First-principles data

formula  space group  system  method  remark  formation energy [eV per atom]
C6H8CdCl2N2  P2_1/m  -  r2SCAN+rVV10  -  -0.32
GdDy3Ni4  Pm  -  r2SCAN  -  -0.40
Sn3AsTe2  I4/mmm  -  r2SCAN+rVV10  -  -0.16
PbHgSeTe  Cm  -  SevenNet-l3i5 (machine-learned potential)  -  -0.26
Ni5Si  C2/m  -  r2SCAN  -  -0.25
Y2MnZn4Ga3  P-4m2  -  r2SCAN  -  -0.46
RuSi0.733Sc0.267  Pm-3m  random alloy  r2SCAN  -  -0.74
RhNbO4  I4_1md  -  r2SCAN  -  -2.07
TiSiP2  Pm  -  r2SCAN  -  -0.61
MnNi5  Cm  -  r2SCAN  -  -0.05
La3CAs  Pm-3m  -  PBEsol  -  -0.48
Y10CP  R-3m  superlattice with a 1 + 1 repeat  SevenNet-0 (machine-learned potential)  -  -0.30
CsMgAuSe2  Cmme  -  PET-OMat-S (machine-learned potential)  -  -1.00
TiCuAg  I4mm  -  BLYP  doubtful: it includes the strain energy of another functional's geometry  0.04
MoPt2Ag  P4/mmm  -  RPA@PBEsol  doubtful: it includes the strain energy of another functional's geometry  -0.23
PrCo8P5  Pmmn  -  r2SCAN  -  -0.63
SmYO2S  P3m1  -  r2SCAN  -  -3.48
Rb2RhNp2S6  C2/m  -  r2SCAN+rVV10  -  -1.49
Ti20CrAl11  P4/mmm  -  r2SCAN  -  -0.31
LiIn  Fd-3m  -  BEEF-vdW  -  -0.22
ordered Ba0.5Ca0.5I2  P2/m  -  r2SCAN+rVV10  -  -1.90
Pb3P2Se6  P-3  -  TM  -  -0.30
Hf4Ir3Rh3  Cmme  superlattice with a 2 + 2 repeat  PET-OMAD-S (machine-learned potential)  -  -0.72
CsLi2SeCl  I4mm  -  SCAN+rVV10  -  -1.74
SrGa2S4  I422  -  PET-MAD-S 1.6+D3(BJ) (machine-learned potential)  -  -1.44
MnCu15Au4  P4/mmm  -  r2SCAN  -  -0.04
TlHgCl3  Pnma  -  vdW-DF2  -  -0.95
TeO  P1  -  r2SCAN+rVV10  -  -0.81
TlBaPbBiAsF5  R3m  -  rev-vdW-DF2  -  -2.25
FrAtCl4  C2/c  -  r2SCAN+rVV10  -  -1.18
Sr2InSnO6  P2_1/c  -  r2SCAN  -  -2.24
CaCo2B2N  I4/mmm  -  r2SCAN  -  -0.61